AgTlCsTe₂ [No. 12]; r2SCAN+rVV10; mean energy of the filled silver 4d states measured from the Fermi level -4.27 eV; occupation n_5s per Te atom 1.8; mean energy of the filled tellurium 5s states measured from the Fermi level -11.19 eV; occupation n_5p per Te atom 4.6; mean energy of the filled tellurium 5p states measured from the Fermi level -2.43 eV
VLi₃Se₂S₂ [No. 35]; r2SCAN+rVV10 shifted to the HSE06 gap; refractive index na at 589 nm 2.34; n (E ∥ b, λ = 589 nm) 2.18; refractive index n in the crystallographic c direction at λ = 589 nm 2.25